{"compound": "trigonal FeRuSrO₆", "space_group": "P3̄1c", "system": "-4.5% (0001) biaxial strain, out-of-plane dimension fixed", "method": "PBEsol", "remark": "doubtful", "mean in-plane stress, positive in tension [GPa]": -17.93}
{"compound": "rutile SnO₂", "system": "In-H pair (In_Sn–Hᵢ)", "method": "HSE06", "binding energy (positive if they attract) (In_Sn(0) + H_i(+1) → In_Sn–H_i(+1)) [eV]": 0.35, "binding energy (positive if they attract) (In_Sn(-1) + H_i(+1) → In_Sn–H_i(0)) [eV]": 0.63}